Compound	Space group	Theory	Largest linear electro-optic coefficient [pm/V]	Maximum n³r [pm/V]	max. EO figure of merit n³r/ε_r (ε_r parallel to the field) [pm/V]
tetragonal Sn2PdRuNb2	I-42d	r²SCAN	2.87	337	9.63